DFT results

DFT-r2SCAN run on Ni5Sr2Si4 [C2/m, No. 12] finished: abs. cross section per particle volume (small sphere in water, 400–700 nm) = 26 μm²/μm³, abs. cross section per particle volume (small sphere in water, 700–1350 nm) = 6.8 μm²/μm³
DFT-r2SCAN run on Ru2BaGe2 [Fddd, No. 70] finished: abs. cross section per particle volume (small sphere in water, 400–700 nm) = 17 μm²/μm³, abs. cross section per particle volume (small sphere in water, 700–1350 nm) = 6.4 μm²/μm³
DFT-r2SCAN run on Al6CoLa [P4/mmm, No. 123] finished: abs. cross section per particle volume (small sphere in water, 400–700 nm) = 13 μm²/μm³, abs. cross section per particle volume (small sphere in water, 700–1350 nm) = 5.7 μm²/μm³
DFT-r2SCAN run on PtCu4Zn4 [I4/mmm] finished: abs. cross section per particle volume (small sphere in water, 400–700 nm) = 24 μm²/μm³, abs. cross section per particle volume (small sphere in water, 700–1350 nm) = 1.7 μm²/μm³
DFT-r2SCAN run on AlAgMgY [F-43m, No. 216] finished: abs. cross section per particle volume (small sphere in water, 400–700 nm) = 15 μm²/μm³, abs. cross section per particle volume (small sphere in water, 700–1350 nm) = 6.5 μm²/μm³
r²SCAN+rVV10 run on ScY3La2Te6 [C2/m, No. 12] finished: abs. cross section per particle volume (small sphere in water, 400–700 nm) = 22 μm²/μm³, abs. cross section per particle volume (small sphere in water, 700–1350 nm) = 20 μm²/μm³
DFT-r2SCAN run on AuCu5Pd4 [P4/mmm, No. 123] finished: abs. cross section per particle volume (small sphere in water, 400–700 nm) = 20 μm²/μm³, abs. cross section per particle volume (small sphere in water, 700–1350 nm) = 4.6 μm²/μm³
DFT-r2SCAN run on BaIn2Ge2 [I4/mmm] finished: abs. cross section per particle volume (small sphere in water, 400–700 nm) = 14 μm²/μm³, abs. cross section per particle volume (small sphere in water, 700–1350 nm) = 5.8 μm²/μm³
DFT-r2SCAN run on Ta2TiIn2S6 [C2/m, No. 12] finished: abs. cross section per particle volume (small sphere in water, 400–700 nm) = 17 μm²/μm³, abs. cross section per particle volume (small sphere in water, 700–1350 nm) = 7.1 μm²/μm³
DFT-r2SCAN run on WNi9Al2 [P4/mmm] finished: abs. cross section per particle volume (small sphere in water, 400–700 nm) = 11 μm²/μm³, abs. cross section per particle volume (small sphere in water, 700–1350 nm) = 2.6 μm²/μm³
DFT-r2SCAN run on NbPdAl2 [P4/mmm] finished: abs. cross section per particle volume (small sphere in water, 400–700 nm) = 14 μm²/μm³, abs. cross section per particle volume (small sphere in water, 700–1350 nm) = 4.9 μm²/μm³
DFT-r2SCAN run on MoHfSb4 [Cm, No. 8] finished: abs. cross section per particle volume (small sphere in water, 400–700 nm) = 8.5 μm²/μm³, abs. cross section per particle volume (small sphere in water, 700–1350 nm) = 2.7 μm²/μm³
DFT-r2SCAN run on Ru3UB2 [P6/mmm, No. 191] finished: abs. cross section per particle volume (small sphere in water, 400–700 nm) = 9.9 μm²/μm³, abs. cross section per particle volume (small sphere in water, 700–1350 nm) = 3.6 μm²/μm³
DFT-r2SCAN run on GaCd2Ca3 [P-3m1, No. 164] finished: abs. cross section per particle volume (small sphere in water, 400–700 nm) = 30 μm²/μm³, abs. cross section per particle volume (small sphere in water, 700–1350 nm) = 7.2 μm²/μm³
DFT-r2SCAN run on NiNbB2 [Pnma, No. 62] finished: abs. cross section per particle volume (small sphere in water, 400–700 nm) = 12 μm²/μm³, abs. cross section per particle volume (small sphere in water, 700–1350 nm) = 5.1 μm²/μm³
DFT-r2SCAN run on Pd2Ni [I4/mmm, No. 139] finished: abs. cross section per particle volume (small sphere in water, 400–700 nm) = 16 μm²/μm³, abs. cross section per particle volume (small sphere in water, 700–1350 nm) = 3.3 μm²/μm³